{"formula": "ScRhNiHg", "sg": "F-43m", "xc": "PET-OMat-S (machine-learned potential)", "lowest Γ-point phonon frequency excluding acoustic modes (imaginary reported as negative) [1/cm]": 128.2}
{"formula": "Al2PSb", "sg": "Pmc21", "case": "at 6 GPa", "xc": "r²SCAN", "lowest Γ-point phonon frequency excluding acoustic modes (imaginary reported as negative) [1/cm]": 50.14, "directionally averaged lattice thermal conductivity κL at 300 K [W/(m·K)]": 30.97, "mean κ_lat of the monoisotopic crystal at T = 300 K [W/(m·K)]": 31.45}
{"formula": "Hg4S3Se", "sg": "Cm", "xc": "Stillinger-Weber (force field)", "lowest Γ-point phonon frequency excluding acoustic modes (imaginary reported as negative) [1/cm]": 51.58}
{"formula": "Sr2CN2F2", "sg": "P-3m1", "case": "+0.5% uniaxial strain along [1-100]", "xc": "SevenNet-l3i5 (machine-learned potential)", "lowest Γ-point phonon frequency excluding acoustic modes (imaginary reported as negative) [1/cm]": 72.21}
{"formula": "Pt₂GeO₆", "sg": "C2/m, No. 12", "xc": "r2SCAN+rVV10", "lowest Γ-point phonon frequency excluding acoustic modes (imaginary reported as negative) [1/cm]": 110.0}
{"formula": "Cd₃HgSTe₃", "sg": "R3m, No. 160", "xc": "Stillinger-Weber (force field)", "lowest Γ-point phonon frequency excluding acoustic modes (imaginary reported as negative) [1/cm]": 33.89}
{"formula": "SnSeS₄", "sg": "P2/m, No. 10", "case": "under an applied pressure of 2 GPa", "xc": "r2SCAN+rVV10", "lowest Γ-point phonon frequency excluding acoustic modes (imaginary reported as negative) [1/cm]": -69.42}
{"formula": "rubidium potassium tin chloride (RbKSnCl₆)", "sg": "I4̄, No. 82", "xc": "PET-OMAD-S+D3(BJ) (machine-learned potential)", "lowest Γ-point phonon frequency excluding acoustic modes (imaginary reported as negative) [1/cm]": 21.98}